Computed values

r2SCAN with spin–orbit coupling run on Mn2Ge (#194) finished: magnetocrystalline energy = 0.10 meV per magnetic atom
r2SCAN with spin–orbit coupling run on V6Cr5Ge (#71) finished: magnetocrystalline energy = 0.00 meV per magnetic atom
r2SCAN with spin–orbit coupling run on NiVSe4 (#10) finished: magnetocrystalline energy = 0.097 meV per magnetic atom, spin magnetization = 0.13 T